Simulation summary

BaAu₂GaSi in P4/nmm, no. 129
functional: PBEsol
conventional cell volume: 212.6 Å³
number of formula units Z: 2
volume per atom: 21.26 Å³

stephanite (Ag₅SbS₄)
functional: r2SCAN+D3
conventional cell volume: 819.2 Å³
number of atoms in the cell: 40
volume per atom: 20.48 Å³